Computed values

| formula | symmetry | system | functional | remark | result |
|---|---|---|---|---|---|
| Hg3Tl2S2 | Cmmm, No. 65 | - | r2SCAN+rVV10 | - | formation energy per atom -0.16 eV/atom |
| C10H15AuClOP | P-1, No. 2 | - | r2SCAN+rVV10 | - | computed minimum vertical band gap in the presence of SOC 3.85 eV |
| Ir3In7 | Im-3m, No. 229 | - | r2SCAN | - | unscreened intraband plasma energy 2.95 eV; position of the lowest plasmon resonance 12.88 eV; absorptance averaged over the solar spectrum in the opaque limit 47 %; visible light transmittance of a 10 nm film 37 %; mean interband ε″ (800–2500 nm) 34 |
| tribarium silicate | P-43m, No. 215 | - | r2SCAN | - | K/μ 2.60; longitudinal sound velocity 4.85 km/s; shear-wave speed cs 2.44 km/s; vm 2.74 km/s; T_Debye 309 K; theoretical minimum κL 0.78 W/m-K |
| Ir(001) on Ga2O3(100) (β-gallia structure) | - | - | r2SCAN+rVV10 | - | equilibrium interfacial distance d0 2.22 Å |
| NbMn4Al | F-43m | - | r2SCAN | - | n(Nb 4d) per atom summed over filled states 4.4; occupied Nb 4d band center relative to the Fermi level -2.40 eV; n(Mn 3d) per atom summed over filled states 5.9; occupied Mn 3d band center relative to the Fermi level -2.37 eV; n(Al 3p) per atom summed over filled states 2.6; occupied Al 3p band center relative to the Fermi level -3.50 eV |
| PaS2I | Pmmn, No. 59 | at 300 K | r2SCAN+rVV10 | - | frequency at 50% cumulative lattice thermal conductivity for 100 nm grains 53 cm-1; frequency at 90% cumulative lattice thermal conductivity for 100 nm grains 212 cm-1 |
| LiCd2InTe4 | I-42m, No. 121 | silicon incorporated on the indium sublattice (SiIn), 1 in 4 | DD-RSH-CAM | doubtful: the k-mesh, or the interpolation on it, may be too coarse | computed largest gap near EF 1.019 eV; net spin magnetisation per cell 1 μ_B; largest on-site spin moment 0.144 μ_B |
| GaAlBP3 | P3m1, No. 156 | at 8 GPa | r2SCAN | - | relative volume change -6.675 % |
| amorphous Al2O3 | - | rhenium incorporated on the aluminum site (ReAl), mean over sites, Fermi level at the valence band's top, against hcp Re and fcc Al | r2SCAN | the same calculation in HSE06 failed its lab check; a learned potential made the glass | defect formation energy E_f in the +3 charge state 3.80 eV; defect formation energy E_f in the +2 charge state 3.90 eV; defect formation energy E_f in the +1 charge state 5.05 eV; defect formation energy E_f in the 0 charge state 7.79 eV; defect formation energy E_f in the -1 charge state 11.32 eV |
| Sr6CaHf(BO3)6 | R-3, No. 148 | - | GW (G₀W₀@r2SCAN) | - | computed electronic band gap 7.69 eV |
| Ca2MgGa7 | P-4m2, No. 115 | - | r2SCAN | - | electronic density of states at the Fermi level N(EF) 0.21 per eV per atom |
| V12CuGe3 | Pmmm | - | r2SCAN | - | Fermi-level DOS projected onto V 3d orbitals (per eV per V atom) 1.19; Fermi-level DOS projected onto Cu 3d orbitals (per eV per Cu atom) 0.21; Fermi-level DOS projected onto Ge 4s orbitals (per eV per Ge atom) 0.015; Fermi-level DOS projected onto Ge 4p orbitals (per eV per Ge atom) 0.17 |
| NbS4 | C2/c, No. 15 | neutral niobium vacancy defect (VNb), Nb-rich | r2SCAN+rVV10 | - | formation energy without structural relaxation 5.97 eV; ΔM_net 1 μ_B |
| Ga7Se10 | R32 | - | r2SCAN+rVV10 shifted to the HSE06 gap | - | computed absorption onset relative to the band gap 0.11 eV; direct absorption edge (α = 10 μm⁻¹) 3.46 eV; absorption coefficient at 589 nm from direct transitions 0.00 per μm; photovoltaic efficiency limit of a 0.5 μm film from direct optical transitions 9.0 % |
| P2_1/c Pt5Se4(001)/P-4m2 InGaSb2(100) [zincblende (110)] interface | - | - | r2SCAN+rVV10 | this method failed a lab check: work of separation | work of separation W_sep 0.97 J m⁻² |
| Ni2Cu3Al | Cmmm, No. 65 | - | r2SCAN | - | n(Ni 3d) per atom summed over filled states 9.0; occupied Ni 3d band center relative to the Fermi level -1.73 eV; n(Cu 3d) per atom summed over filled states 9.7; occupied Cu 3d band center relative to the Fermi level -3.36 eV; n(Al 3p) per atom summed over filled states 2.6; occupied Al 3p band center relative to the Fermi level -4.45 eV |
| MnAl2Se2S2 | C2, No. 5 | at 600 K | r2SCAN | - | phonon frequency below which 50% of the heat is carried 40 cm-1; phonon frequency below which 90% of the heat is carried 97 cm-1 |
| orthorhombic MgGeN2 | Pna21 | C on N's site, site 4a at 0.1 0.14 0.41 | r2SCAN with HSE06 band edges | - | zero-phonon energy for electron capture at a centre of charge 0 2.14 eV; Franck–Condon relaxation energy on electron trapping by the 0 charge state 0.59 eV; ⟨ħω⟩ (e⁻ capture, initial q = 0) 65 meV; lower limit of the Huang-Rhys parameter for electron capture at q = 0 9.2; classical NMP barrier (e⁻ capture, initial charge state 0) 1.01 eV; peak photon energy emitted if electron capture by the 0 charge state is radiative 1.55 eV |
| Ti3CoPd2Ge3 | Amm2, No. 38 | -0.5% biaxial strain in the (001) plane | PET-OMat-S (machine-learned potential) | - | strain energy 0.530 meV per atom; half-trace of the in-plane stress tensor (compression negative) -1.099 GPa |
| NbCoGa | P63/mmc | - | r2SCAN | - | n(Ga 4p) per atom summed over filled states 2.5; occupied Ga 4p band center relative to the Fermi level -3.17 eV |
| MgCdSe2 | P-4m2, No. 115 | copper incorporated on the cadmium sublattice (CuCd) | the study of a defect (r2SCAN+rVV10, against HSE06's band edges, with one trapped carrier's self-interaction removed) | - | E_form (mid-gap Fermi level, growth conditions favoring the defect) 0.34 eV |
| La12Zn3Al | P4/mmm, No. 123 | - | r2SCAN | - | volume 30.5 A^3/atom |
| NiMnO3 | C2/m, No. 12 | - | r2SCAN+U | - | density 5.19 g cm⁻³; formation energy ΔEcp relative to the most competing phases 80 meV per atom |
| amorphous Zn80Hf20 oxide | - | - | r2SCAN+rVV10 | a learned potential made the glass | mean Born effective charge (BEC) on hafnium atoms 4.80 e; mean Born effective charge (BEC) on oxygen atoms -2.20 e; mean Born effective charge (BEC) on zinc atoms 2.10 e |
| Ba3CaBi2O9 | P-3m1, No. 164 | - | r2SCAN | - | modulus of rigidity 67.4 GPa; modulus of elasticity 168 GPa; Poisson ratio (ν) 0.25; density 7.09 g cm⁻³; bulk modulus under hydrostatic loading 111 GPa; universal anisotropy 0.11 |
| CdZn2F6 | Pnma, No. 62 | (010)-oriented surface | r2SCAN | - | specific surface energy 0.66 J m⁻² |
| orthorhombic calcium difluoride | - | - | r2SCAN | - | electron DOS effective mass 0.64 m_e; Nc at 300 K 1.3e+19 per cm³; energy separation between the two lowest conduction bands 0.04 eV; hole effective mass 4.9 m_e; hole DOS effective mass 6.2 m_e; valence-band effective DOS at 300 K 3.8e+20 per cm³ |
| Po5Te4I | I4/mmm, No. 139 | - | r2SCAN+rVV10 | - | density 7.95 g cm⁻³; formation energy ΔEcp relative to the most competing phases 105 meV per atom; cohesive energy Ec 2.31 eV/atom; total density of states (TDOS) at EF 0.43 per eV per atom |
| delafossite CuGaO2 | R-3m | - | r2SCAN+U | - | lattice thermal conductivity along the a axis at 300 K from the Boltzmann transport equation with r2SCAN+U 23.21 W/m-K; lattice contribution to the thermal conductivity along b at 300 K (Peierls–Boltzmann equation, r2SCAN with a Hubbard U correction) 23.21 W/m-K; r²SCAN+U Boltzmann transport lattice thermal conductivity κ_lat along [001] at 300 K 37.80 W/m-K; lattice thermal conductivity along the most conductive direction at 300 K (BTE, r2SCAN+U) 37.80 W/m-K; MFP above which phonons contribute half of κL at 300 K from the Boltzmann transport equation with r²SCAN+U 99.7 nm; average κL at 300 K without isotope scattering (r2SCAN+U, phonon BTE) 28.56 W/m-K |
| C15 CaPt2 | Fd-3m | - | PBEsol | - | volume 18.3 A^3/atom |
| MgIn2S4 | Fd-3m | In vacancy, in the growth that favours it most | r2SCAN with HSE06 band edges | further charges may be stable | defect formation energy ΔHD,q (q = +3, EF = EV) 0.29 eV; defect formation energy ΔHD,q (q = +2, EF = EV) 0.91 eV; defect formation energy ΔHD,q (q = +1, EF = EV) 1.66 eV; defect formation energy ΔHD,q (q = -1, EF = EV) 4.45 eV; defect formation energy ΔHD,q (q = -3, EF = EV) 7.86 eV |